Simulation summary

the study of adsorption in BEEF-vdW (on RPBE's structures) run on Fe4RhGa2(11-20) slab (R-3m, rhombohedral) finished: BEEF-vdW ensemble spread of the O* binding energy = 0.20 eV